Computed values

compound & space group & system & theory & remark & result & measured \\
\hline
Cr₃Fe₂N & P4₁2₁2 & - & r²SCAN & - & energy above hull 238 meV/atom; cohesive energy 4.15 eV/atom; states at Fermi level 0.72 per eV per atom; unenhanced Sommerfeld coefficient 10.14 mJ/(mol K²); density 7.02 g/cm³ & - \\
non-crystalline Ge₀.₃₃₃₃O₀.₆₆₆₇ & - & - & r2SCAN+rVV10 & a learned potential made the glass & vibrational entropy at 300 K 2.35 k_B per atom; zero-point energy 79.1 meV/atom & - \\
Sc5Co2AuIn2 & P4/mbm & - & r²SCAN & - & energy above hull 105 meV/atom; cohesive energy 4.22 eV/atom; states at Fermi level 0.54 per eV per atom; unenhanced Sommerfeld coefficient 12.6 mJ/(mol K²); density 6.54 g/cm³; formation energy with spin-orbit coupling -0.451 eV/atom & - \\
Cr2O3F & Imma & - & r2SCAN+U & - & energy above hull 29 meV/atom; states at Fermi level 0.29 per eV per atom; unenhanced Sommerfeld coefficient 4.08 mJ/(mol K²); density 4.73 g/cm³ & - \\
orthorhombic cobalt monophosphide (CoP) & - & - & r²SCAN & - & vibrational entropy (50 K) 1.4 J/(mol K); vibrational entropy (100 K) 8.4 J/(mol K); vibrational entropy (200 K) 27.4 J/(mol K); vibrational entropy (298 K) 43.2 J/(mol K); vibrational entropy (600 K) 75.4 J/(mol K); vibrational entropy (1000 K) 100.2 J/(mol K) & standard entropy = 43.9 J/(mol K) (298 K) \\
Tb2FeC4 & Ibam & - & r²SCAN & - & vibrational entropy (50 K) 11.2 J/(mol K); vibrational entropy (100 K) 38.5 J/(mol K); vibrational entropy (200 K) 92.4 J/(mol K); vibrational entropy (298 K) 137.2 J/(mol K); vibrational entropy (600 K) 236.6 J/(mol K); vibrational entropy (1000 K) 319.2 J/(mol K) & - \\
Hf₃NbN₃ & R3m & - & PBEsol+DMFT & - & electronic heat capacity coefficient γ 3.745 mJ/(mol K²) & - \\
Ti₃PtO & Pm3̄m & - & PBEsol+DMFT & - & electronic heat capacity coefficient γ 24.550 mJ/(mol K²) & - \\
NbMn3 & R-3m & - & r²SCAN & - & cohesive energy 3.95 eV/atom; states at Fermi level 0.71 per eV per atom; unenhanced Sommerfeld coefficient 6.72 mJ/(mol K²); density 7.38 g/cm³ & - \\
TaNiB & Pnma & double counting: fixed, bands: pbesol, kelvin: 600 & PBEsol+DMFT at 600 K with a fixed double counting & - & magnetic ions' share of the states at the poorer edge of the gap by DMFT, taken as 0 if there is no gap or a wide band sets it 0.00 %; electronic heat capacity coefficient by DMFT 0.6 mJ/(mol K²) & - \\
ordered Sc₀.₅In₀.₅N & R3̄m & - & PET-OMAD-S (machine-learned potential) & - & entropy at 298.15 K 39.58 J/(mol K) & - \\
Pd3Se4 & C2/m & -1.5% uniaxial strain along [100] & PBEsol+DMFT & - & electronic heat capacity coefficient γ 7.427 mJ/(mol K²) & - \\